{"compound": "FePtO3", "space_group": "R-3", "method": "GGA-PBEsol", "remark": "not the ground state", "magnetization M [μB/atom]": 0.00}
{"compound": "cubic Ga3S4", "space_group": "Fd-3m, no. 227", "method": "r2SCAN meta-GGA", "magnetization M [μB/atom]": 0.00}
{"compound": "rhombohedral Ca2LaNi6Pt3", "space_group": "R-3m, no. 166", "method": "r2SCAN meta-GGA", "magnetization M [μB/atom]": 0.21}
{"compound": "CuBS2", "space_group": "I-42d", "method": "r2SCAN meta-GGA", "magnetization M [μB/atom]": 0.00}
{"compound": "trigonal La6MnSn2S14", "space_group": "P3, no. 143", "method": "r2SCAN meta-GGA", "magnetization M [μB/atom]": 0.22}
{"compound": "monoclinic La5YGe4", "space_group": "Cc, no. 9", "method": "r2SCAN meta-GGA", "remark": "the magnetic order is undecided", "magnetization M [μB/atom]": 0.03}
{"compound": "RbFeBr4", "space_group": "P21/m", "method": "r2SCAN+U+rVV10", "magnetization M [μB/atom]": 0.00}
{"compound": "cubic Tl2CuCrBr6", "space_group": "Fm-3m, no. 225", "method": "r2SCAN+U+rVV10", "magnetization M [μB/atom]": 0.00}
{"compound": "orthorhombic GdCoGa2", "space_group": "Cmmm, no. 65", "method": "r2SCAN meta-GGA", "magnetization M [μB/atom]": 1.75}
{"compound": "tetragonal LaCeGe4", "space_group": "I-4m2, no. 119", "method": "r2SCAN meta-GGA", "magnetization M [μB/atom]": 0.00}
{"compound": "rhombohedral Mg3NiO4", "space_group": "R-3m, no. 166", "method": "r2SCAN+U", "remark": "the magnetic order is undecided", "magnetization M [μB/atom]": 0.25}
{"compound": "monoclinic Mg5Cd3Hf4O16", "space_group": "C2, no. 5", "method": "r2SCAN meta-GGA", "magnetization M [μB/atom]": 0.00}
{"compound": "CrPd9Ag2", "space_group": "P4/mmm", "system": "spins alternating (001) planes", "method": "GGA-PBEsol", "remark": "doubtful: the cell isn't fully relaxed", "magnetization M [μB/atom]": 0.00}
{"compound": "orthorhombic K3LiSi4", "space_group": "Pnma, no. 62", "method": "r2SCAN meta-GGA", "magnetization M [μB/atom]": 0.00}
{"compound": "monoclinic MgMnF4", "space_group": "C2/c, no. 15", "method": "HSE06 hybrid DFT", "magnetization M [μB/atom]": 0.83}
{"compound": "MnRh2Al3", "space_group": "P4/mmm", "system": "-0.75% biaxial strain in the (001) plane", "method": "GGA-PBEsol", "magnetization M [μB/atom]": 0.28}
{"compound": "bilayer ruthenate Ca3Ru2O7", "method": "r2SCAN meta-GGA", "magnetization M [μB/atom]": 0.33}
{"compound": "hexagonal DyAgSn", "space_group": "P6_3mc, no. 186", "system": "(10-10)-oriented surface, 4.1 Å film", "method": "LDA+U+SOC", "magnetization M [μB/atom]": 1.75}
{"compound": "monoclinic Li3Ba2USe6", "space_group": "C2/m, no. 12", "method": "r2SCAN+rVV10", "magnetization M [μB/atom]": 0.00}
{"compound": "CrNi3", "space_group": "Pmmn", "method": "GGA-PBEsol", "magnetization M [μB/atom]": 0.04}
{"compound": "trigonal Mg4Ti2O3N3", "space_group": "P-3m1, no. 164", "method": "r2SCAN meta-GGA", "magnetization M [μB/atom]": 0.00}
{"compound": "Ba2CoZnO2Se2", "space_group": "P3m1", "system": "on the lattice of Sr2CoZnO2Se2", "method": "r2SCAN meta-GGA", "magnetization M [μB/atom]": 0.38}
{"compound": "tetragonal TiZnGe", "space_group": "P4/nmm, no. 129", "method": "r2SCAN meta-GGA", "magnetization M [μB/atom]": 0.00}
{"compound": "tetragonal MgMnSn", "space_group": "P4/nmm, no. 129", "system": "spins alternating (100) planes", "method": "r2SCAN meta-GGA", "magnetization M [μB/atom]": 0.00}